DFT results

We ran r2SCAN+rVV10 on C13H10CdFNO5 in P-1, #2 and found that its m_e* along a is 4.3 m₀. We ran r2SCAN+rVV10 on Ag2SnTeS2 in Cmc2_1, #36 and found that its electron mass parallel to the c-axis is 0.092 m₀, its electron m* (∥ b) is 0.12 m₀ and its m_e* along a is 0.14 m₀. When Mg2SnSiAs4 in I-4, #82 is calculated with r2SCAN+rVV10, the conduction-band effective mass parallel to the ab plane is 0.20 m₀ and the electron mass parallel to the c-axis is 0.35 m₀. When Ac2N2Se in C2/c is calculated with DFT-r2SCAN, the electron mass 3° off the c-axis is 0.32 m₀, the electron m* (∥ b) is 0.48 m₀ and the electron effective mass m* along a direction tilted 3° from the reciprocal axis a* is 0.54 m₀.